Simulation summary

LiNbO3-type magnesium titanate by r²SCAN → modulus of the titanium nuclear quadrupole coupling e²Qq/h 16.1 MHz, max. NQR freq. (Ti) 3.45 MHz, zz component of the O electric-field-gradient tensor in its principal axis system 2.30 ×10²¹ V/m², quadrupole asymmetry parameter for oxygen 0.85, modulus of the oxygen nuclear quadrupole coupling e²Qq/h 1.42 MHz, max. NQR freq. (O) 0.385 MHz
CaGe2O5 [P-1, no. 2], free carriers (electrons) by HSE06 + spin-orbit coupling → largest ratio of power factor to scattering time at 300 K 2.5 ×10¹⁰ W/(m K² s), largest ratio of power factor to scattering time at 600 K 6.8 ×10¹⁰ W/(m K² s), largest ratio of power factor to scattering time at 900 K 12 ×10¹⁰ W/(m K² s)
SrMgAu4Zn2 [R-3m] by r²SCAN → incompressibility 71 GPa
CaIrO3-type NaCoF3 by r²SCAN+U → elastic constant C11 146 GPa, elastic constant C12 43.6 GPa, elastic constant C13 35.5 GPa, elastic constant C22 90.9 GPa, elastic constant C23 56.0 GPa, elastic constant C33 145 GPa